compound & symmetry & method & result \\
\hline
NiPdAgIn & F-43m & DFT-r2SCAN & E$_{hull}$ 128 meV per atom; cohesive energy (E$_{coh}$) 3.66 eV atom⁻¹; electronic density of states at the Fermi level N(E$_F$) 0.48 per eV per atom; γ$_{bare}$ 4.56 mJ/(mol K²); ρ$_{calc}$ 10.35 g/cm3 \\
Ca$_2$Ni$_3$Ga$_5$ & #72 & DFT-r2SCAN & E$_{hull}$ 35 meV per atom; cohesive energy (E$_{coh}$) 3.72 eV atom⁻¹; electronic density of states at the Fermi level N(E$_F$) 0.43 per eV per atom; γ$_{bare}$ 10.2 mJ/(mol K²); ρ$_{calc}$ 6.02 g/cm3 \\
MgHgO$_2$ & #166 & DFT-PBEsol & isobaric heat capacity at 300 K 81.08 J/(mol K); S at 298.15 K 92.72 J/(mol K); long-wavelength refractive index n$_∞$ averaged over polarisation directions 2.324; linear birefringence (e-ray index minus o-ray index) 0.318 \\
SrMn$_6$As$_4$ & #187 & DFT-r2SCAN & E$_{hull}$ 120 meV per atom; cohesive energy (E$_{coh}$) 3.47 eV atom⁻¹; electronic density of states at the Fermi level N(E$_F$) 0.10 per eV per atom; γ$_{bare}$ 2.6 mJ/(mol K²); ρ$_{calc}$ 6.05 g/cm3 \\